Calculated properties

Task: estimate the DFT (r2SCAN) result for Ba3Ti2O7 (Fmm2).
Answer: convex hull distance ΔE_hull 5 meV/atom, energy of cohesion 6.28 eV/atom and theoretical density 5.96 g cm⁻³

Task: estimate the hybrid DFT (HSE06) result for the Au3Ge2 (100) surface (P-1, no. 2) (4.9 Å film) (remark: doubtful: it includes the strain energy of another functional's geometry).
Answer: surface energy σ 0.53 J m-2

Q: What does r2SCAN+rVV10 shifted to the HSE06 gap give for NiSb2Se4 (C2/m)?
A: The long-wavelength limit of the optical refractive index n_∞ is 3.80, the high-frequency dielectric constant ε_∞ is 14.4, the n(589 nm) is 4.53, the Δn (long-wavelength limit) is 0.554, the birefringence at 589 nm is 0.807 and the optical absorption edge at 1 μm⁻¹ (direct transitions only) is 1.44 eV.

Q: What does hybrid DFT (HSE06) give for a nitrogen-on-oxygen substitution in A-type lanthanum oxide (remark: the host may rearrange around N_O(+7); N_O(+7) may not be converged; shallow levels aren't counted)?
A: The highest stable q is 7 e.

Q: What does r2SCAN+rVV10 give for NaSrScCl6 (P-31c, no. 163)?
A: The V_zz(Na) is 0.163 ×10²¹ V/m², the EFG asymmetry parameter η at the Na site is 0.00, the Na NQCC (absolute value) is 0.410 MHz, the highest nuclear quadrupole resonance frequency of sodium is 0.205 MHz, the V_zz(Sr) is 3.53 ×10²¹ V/m² and the EFG asymmetry parameter η at the Sr site is 0.00.

Q: What does DFT (r2SCAN) give for monoclinic vanadium sesquioxide?
A: The theoretical density is 5.02 g cm⁻³, the decomposition energy ΔE_d (compound minus competing phases) is -38 meV/atom, the energy of cohesion is 6.23 eV/atom and the electronic DOS g(E_F) is 0.44 per eV per atom.
Measurements on it find a cohesive energy of 6.1761 eV per atom (monoclinic, 0 K). Measurements on V2O3 (corundum, R-3c) find a density of 5.0216 g/cm³ (298 K, X-ray diffraction).

Task: estimate the r2SCAN + SOC result for ε-hafnium dihydride (I4/mmm, no. 139) (remark: The undoped crystal's own electrons and holes change the coefficient by 10 μV/K or more up to 10²¹ per cm³ at 300 K, up to 10²¹ at 600 K and up to 10²¹ at 900 K, and the second set's often at heavier doping and lower temperature too. Those values, of which some even have their sign reversed, hang on the overlap, and on giving electrons and holes the same relaxation time. r2SCAN can close a real gap. HSE06 gives these bands no gap).
Answer: intrinsic thermopower at 300 K -5 μV/K, intrinsic thermopower at 600 K -10 μV/K and intrinsic thermopower at 900 K -17 μV/K

Q: What does GFN1-xTB (tight binding) give for Al3P2As (Imm2, no. 44) (+0.5% biaxial strain in the (100) plane)?
A: The atomic volume is 21.6 Å3/atom.

Task: estimate the hybrid DFT (HSE06) result for Sn5PbSe8 (C2/m, no. 12).
Answer: electronic density of states near the Fermi level (within about 0.4 eV) 0.407 states/eV per atom

Q: What does DFT (r2SCAN) give for LaAsS3 (Pna2_1, no. 33)?
A: The high-frequency dielectric constant ε_∞ is 8.04, the phonon contribution to the static permittivity is 11.6, the refr. index is 2.84, the optical anisotropy Δn is 0.098, the reflectance in the transparent region below the gap is 0.229 and the α_e is 20.0 Å³ per formula unit.

Q: What does hybrid DFT (HSE06) give for YMg3P3 (P63/mmc)?
A: The high-frequency dielectric constant ε_∞ is 7.84, the refr. index is 2.80, the optical anisotropy Δn is 0.054, the reflectance in the transparent region below the gap is 0.224 and the α_e is 25.8 Å³ per formula unit.

Task: estimate the r2SCAN+rVV10 with HSE06 band edges result for an indium-on-cadmium substitution in HgCd2Se2S (Cmc2_1, no. 36) (in the growth that favours it most).
Answer: defect formation energy of the +1 charge state for E_F at the valence band edge -0.94 eV and defect formation energy of the 0 charge state for E_F at the valence band edge 0.25 eV

Task: estimate the DFT (r2SCAN) result for the CuHgSi3P5 (001) surface (C2, no. 5).
Answer: VBM depth below vacuum 4.64 eV

Q: What does DFT (r2SCAN) give for BaH2 (barium hydride) (Pnma, no. 62) (remark: without LO-TO splitting)?
A: The highest optical phonon frequency at Γ is 979 cm^-1.

Task: estimate the DFT (r2SCAN) result for Ti5Sn2Sb (Pbam, no. 55).
Answer: spontaneous magnetization 0.091 T and Fermi-level spin polarization 17 %

Task: estimate the DFT (r2SCAN) result for Ni12AlGe3 (P4/mmm, no. 123).
Answer: enthalpy of formation -0.29 eV/atom